Task: estimate the r²SCAN result for Pr2O2(CN2) [P-3m1] (at 300 K).
Answer: Λ_median of heat-carrying phonons 30 nm, median phonon group velocity (heat-carrying modes) 2.8 km/s and median τ of heat-carrying phonons 11 ps

Q: What does r²SCAN give for N5Ta3 [Cmcm] (at a temperature of 600 K)?
A: The Λ_median of heat-carrying phonons is 31 nm, the median phonon group velocity (heat-carrying modes) is 3.0 km/s and the median τ of heat-carrying phonons is 10 ps.

Q: What does r²SCAN give for B4S7Sn [Pmn21] (at a temperature of 600 K)?
A: The Λ_median of heat-carrying phonons is 6.1 nm, the median phonon group velocity (heat-carrying modes) is 2.6 km/s and the median τ of heat-carrying phonons is 3.7 ps.

Q: What does r²SCAN+U give for F4MnNa [P21/c] (at a temperature of 300 K)?
A: The Λ_median of heat-carrying phonons is 7.8 nm, the median phonon group velocity (heat-carrying modes) is 2.6 km/s and the median τ of heat-carrying phonons is 2.5 ps.

Q: What does r²SCAN give for Ca2GaVO6 [P21/c] (at 300 K)?
A: The Λ_median of heat-carrying phonons is 12 nm, the median phonon group velocity (heat-carrying modes) is 3.7 km/s and the median τ of heat-carrying phonons is 3.1 ps.

Q: What does r²SCAN+U give for rhabdophane-type CeO4P (at a temperature of 600 K)?
A: The Λ_median of heat-carrying phonons is 13 nm, the median phonon group velocity (heat-carrying modes) is 2.9 km/s and the median τ of heat-carrying phonons is 3.8 ps.

Task: estimate the r²SCAN result for BaCaGe [Pnma] (at a temperature of 300 K).
Answer: Λ_median of heat-carrying phonons 31 nm, median phonon group velocity (heat-carrying modes) 1.9 km/s and median τ of heat-carrying phonons 14 ps

Q: What does r²SCAN give for GaO3Sc [P63cm] (at a temperature of 600 K)?
A: The Λ_median of heat-carrying phonons is 25 nm, the median phonon group velocity (heat-carrying modes) is 4.1 km/s and the median τ of heat-carrying phonons is 5.6 ps.